Formula	Symmetry	Theory	Result
hexagonal LaScO3 (lanthanum scandate)	P-6m2	WC	unit-cell volume (Z = 1) 91.63 Å³
tetragonal ZrTa2Fe3	P4/mmm	EAM (force field)	unit cell volume 86.59 Å³; number of formula units Z 1; volume per atom 14.43 Å³
tetragonal Cu2HgO4	I41/a	PBE	unit cell volume 325.1 Å³; number of formula units Z 4
rhombohedral NaAuH2	R-3m	r2SCAN	unit-cell volume (hexagonal axes, 12 atoms) 172.0 Å³
monoclinic S (sulfur)	C2/c	PET-MAD-S 1.6+D3(BJ) (machine-learned potential)	unit cell volume (64 atoms) 1584 Å³; volume per atom 24.75 Å³
NbNi3	Pmmn	r2SCAN	unit cell volume (8 atoms) 96.64 Å³
orthorhombic HfMo2O	Cmmm	AM05	conventional cell volume (8 atoms) 112.9 Å³
rhombohedral MgReF6	R-3	r2SCAN	unit-cell volume (hexagonal axes) 315.1 Å³; number of formula units Z 3; volume per atom 13.13 Å³
hexagonal Ta3InC2	P63/mmc	r2SCAN+rVV10	unit-cell volume (12 atoms) 166.4 Å³
tetragonal La2MnIrN4	I41/a	r2SCAN	volume of the unit cell (128 atoms) 1850 Å³; volume per atom 14.45 Å³
In3N2Sb	P3m1	PET-OMat-S (machine-learned potential)	unit-cell volume 252.2 Å³; number of atoms in the cell 12; volume per atom 21.02 Å³
GaScO3	R-3	PBEsol	unit-cell volume (hexagonal axes) 319.3 Å³; number of formula units Z 6
tetragonal Mg4CuS5	I4/mmm	SevenNet-0 (machine-learned potential)	conventional cell volume 344.5 Å³; number of formula units Z 2
monoclinic Cd2As2O7 (cadmium pyroarsenate)	C2/c	MACE-MPA-0 (machine-learned potential)	unit cell volume 638.6 Å³; number of formula units Z 4
orthorhombic TiCuAl4	Amm2	LDA	cell volume V 172.8 Å³; number of formula units Z 2
rhombohedral Li8CrO6	R-3	PET-OMat-S (machine-learned potential)	volume of the unit cell (hexagonal axes) 373.5 Å³; number of atoms in the cell 45